{"compound": "rhombohedral RbYS₂(0001)/rhombohedral Al₂O₃(0001)", "method": "r²SCAN+rVV10", "interfacial work of separation [J/m²]": 0.48, "minimum interfacial distance [Å]": 2.50, "interface dipole Δ [eV]": -2.72}
{"compound": "tetragonal BAsO₄(100)/hexagonal BeO(10-10)", "method": "r²SCAN+rVV10", "interfacial work of separation [J/m²]": 0.35, "minimum interfacial distance [Å]": 1.93}
{"compound": "Pm-3m CuAu3(110) on Pnma NiSi(001)", "method": "r²SCAN+rVV10", "interfacial work of separation [J/m²]": 2.87, "minimum interfacial distance [Å]": 2.31, "V_CPD [eV]": 0.150}
{"compound": "Pnma MoO3(100) on P31c Si3N4(10-10)", "method": "r²SCAN+rVV10", "interfacial work of separation [J/m²]": 1.21, "minimum interfacial distance [Å]": 1.63, "interface dipole Δ [eV]": 0.89}
{"compound": "tetragonal GeO₂(110)/hexagonal MoS₂(0001)", "method": "r²SCAN+rVV10", "interfacial work of separation [J/m²]": 0.344, "minimum interfacial distance [Å]": 2.92, "interface dipole Δ [eV]": -0.0817}
{"compound": "trigonal PtSe₂(0001)/anti-ThCr2Si2-type Gd₂BiO₂(101), coincidence cell 2", "method": "r²SCAN+rVV10", "interfacial work of separation [J/m²]": 0.638, "minimum interfacial distance [Å]": 2.87, "V_CPD [eV]": 2.75}
{"compound": "marcasite-type CuSe₂(101)/cubic ScPd₃(100)", "method": "r²SCAN+rVV10", "interfacial work of separation [J/m²]": 2.53, "minimum interfacial distance [Å]": 2.42, "V_CPD [eV]": 1.13}
{"compound": "Fm-3m Co2MnSi(111) on Pm-3m LaSn3(111)", "method": "r²SCAN+rVV10", "interfacial work of separation [J/m²]": 2.96, "minimum interfacial distance [Å]": 2.47, "V_CPD [eV]": 0.150}
{"compound": "Im-3m Mo(110) on Fm-3m Co2MnAl(110)", "method": "r²SCAN+rVV10", "interfacial work of separation [J/m²]": 5.05, "minimum interfacial distance [Å]": 2.45, "V_CPD [eV]": -0.30}
{"compound": "Pmmn Ag3Sn(001) on P-3m1 HfS2(0001)", "method": "r²SCAN+rVV10", "remark": "this method failed a lab check: work of separation", "interfacial work of separation [J/m²]": 0.50}
{"compound": "Pm-3m YB6(110) on I-42d CdSnP2(110)", "method": "r²SCAN+rVV10", "remark": "this method failed a lab check: work of separation", "interfacial work of separation [J/m²]": 1.65}
{"compound": "cubic NiAl(110)/trigonal La₂O₃(0001), coincidence cell 4", "method": "r²SCAN+rVV10", "remark": "this method failed a lab check: work of separation", "interfacial work of separation [J/m²]": 1.10}
{"compound": "orthorhombic CrB(111)/cubic PtAl(100)", "method": "r²SCAN+rVV10", "interfacial work of separation [J/m²]": 2.97, "minimum interfacial distance [Å]": 2.06, "V_CPD [eV]": 0.58}
{"compound": "cubic Pd₃Sn(110)/monoclinic Ba₃As₁₄(010)", "method": "r²SCAN+rVV10", "remark": "this method failed a lab check: work of separation", "interfacial work of separation [J/m²]": 1.95}
{"compound": "cubic SnTe(100)/β-PbF₂(110)", "method": "r²SCAN+rVV10", "interfacial work of separation [J/m²]": 0.315, "minimum interfacial distance [Å]": 2.23, "interface dipole Δ [eV]": 0.816}
{"compound": "orthorhombic Co₂Si(101)/hexagonal Ti₅Si₃(10-11)", "method": "r²SCAN+rVV10", "interfacial work of separation [J/m²]": 4.90, "minimum interfacial distance [Å]": 2.16, "V_CPD [eV]": 1.46}